crystal & symmetry & system & theory & remark & result & observed \\
\hline
I$\bar{4}$2d CuGaS$_{2}$ (101)/C2/m In$_{2}$Ge$_{2}$O$_{7}$ (010) junction & - & - & r2SCAN+rVV10 & - & work of separation W$_{sep}$ 0.84 J m⁻²; shortest interfacial contact distance 1.94 Å; interface dipole Δ 0.04 eV & - \\
gamma-Ca$_{2}$O$_{4}$Si & - & nitrogen on the oxygen site, site 4c at 0.41 0.25 0.25 & HSE06 & - & emission linewidth at room temperature for electron capture by the 0 charge state 0.75 eV & - \\
AuEuSb & P6$_{3}$/mmc & - & r2SCAN+rVV10 & - & worst-axis ρ$_{0λ}$ 325 ×10⁻¹⁶ Ω m²; spin polarisation of the current 45 % & - \\
PdPb$_{2}$ contact to GaN (000$\bar{1}$) & - & - & r2SCAN with HSE06 band edges & this method failed its lab check & n-SBH 2.08 eV; p-SBH 1.07 eV & - \\
AuBa$_{4}$CuSi$_{6}$ & Fmm2 & - & HSE06 & - & calculated band gap 0.00 eV & - \\
Cs$_{4}$S$_{3}$Se$_{2}$Te & Cc & P1 order with 38% unlike pairs & PET-MAD-S 1.6 (machine-learned potential) & - & atomic volume 38.2 A^3/atom & - \\
wurtzite-derived Mg2SbN3 & Cmc21 & - & r²SCAN & - & calculated lowest direct bandgap 1.98 eV; calculated band gap with SOC 1.98 eV & - \\
(110) HgMgSi surface & F$\bar{4}$3m & - & r²SCAN & - & work function Φ 3.97 eV & - \\
tetragonal S$_{2}$Si & I$\bar{4}$2d & - & PET-MAD-S 1.6 (machine-learned potential) & - & enthalpy of formation -0.77 eV/atom & S2Si (Ibam): formation enthalpy = -250.6 kJ/mol (298 K) \\
Rh2PrP2 & P4/nmm, tetragonal & - & r²SCAN & - & enthalpy of formation -1.20 eV/atom & - \\
β-Ga$_{2}$O$_{3}$ & C2/m & complex of lithium at an interstitial site and lithium on the gallium site & HSE06 & the host may rearrange around Li_Ga–Li_i(+2) & E$_{b}$ for Fermi level at the host's own trapped hole's level (positive = bound) 0.42 eV & - \\
Al$_{11}$CaRh & P$\bar{1}$ & neutral antisite calcium on the aluminum sublattice (next to 10 Al), 26-atom cell & HSE06 & - & N(E) within ~0.4 eV of E$_{F}$ 0.323 states/eV per atom & - \\
AgCdHfZr & P4mm & - & r²SCAN & - & mass density 9.788 g/cc; average nearest-neighbor distance 2.971 Å; lattice constant a 3.211 Å; unit-cell edge length c 8.064 Å; average nearest-neighbor distance at the 14-coordinate Cd site 3.216 Å & - \\
GaInO$_{4}$Zn & R3m & manganese on the gallium site & r2SCAN with HSE06 band edges & further charges may be stable & number of unpaired electrons per defect of charge +2 2; number of unpaired electrons per defect of charge +1 3; number of unpaired electrons per defect of charge 0 4 & - \\
Nb$_{13}$Rh$_{3}$ & Amm2 & silver on the rhodium site (next to 12 Nb and 2 Rh), 1 in 6 & PBEsol & - & substitution energy 1.54 eV & - \\
Ba$_{3}$Co$_{2}$O$_{9}$Ru & Cm & - & HSE06 & - & magnitude of the largest Ru magnetic moment within atomic spheres 1.52 μB; magnitude of the largest Co magnetic moment within atomic spheres 0.95 μB; magnitude of the largest O magnetic moment within atomic spheres 0.22 μB & - \\